{"compound": "Al1 Nd2 Ni2", "space_group": "Immm, No. 71", "method": "r2SCAN", "interband part of Im ε(ω) at a photon energy of 0.5 eV": 73, "interband part of Im ε(ω) at a photon energy of 0.75 eV": 49, "interband part of Im ε(ω) at a photon energy of 1 eV": 39, "interband part of Im ε(ω) at a photon energy of 1.25 eV": 35, "interband part of Im ε(ω) at a photon energy of 1.5 eV": 25, "interband part of Im ε(ω) at a photon energy of 2 eV": 23}
{"compound": "Al1 Ca2 Si1", "space_group": "Amm2, No. 38", "method": "PBEsol", "E_f [eV/atom]": -0.43}
{"compound": "2H-tin disulfide", "space_group": "P-3m1, No. 164", "system": "substitutional Nb impurity at the Sn site", "method": "HSE06", "(+/0) donor level above the valence band [eV]": 1.11, "(+/0) donor level below the conduction band [eV]": 1.21}
{"compound": "Cr3 Mo2 V4", "space_group": "P-3m1, No. 164", "method": "r2SCAN", "volume [Å3/atom]": 13.5}